Simulation summary

At the DFT-r2SCAN level, SSeSnZn (space group No. 10) shows a maximum zone-centre phonon frequency ω_max of the modelled cell of 216.4 cm-1.